First-principles data

PBE gives MgZn5O6 (Cm) (+1.2% uniaxial strain along [001]) a longest distance from O to its first shell of neighbours of 2.020 Å and a mean transverse strain of -0.431 %.
PBE gives W<sub>2</sub>MoO<sub>9</sub> (Cmmm, No. 65) (-1.5% uniaxial strain parallel to [010]) a longest distance from O to its first shell of neighbours of 1.926 Å and a mean transverse strain of 0.206 %.
r2SCAN predicts that BaSrHfSnO<sub>6</sub> (Pmmm, No. 47) has a longest distance from O to its first shell of neighbours of 2.067 Å.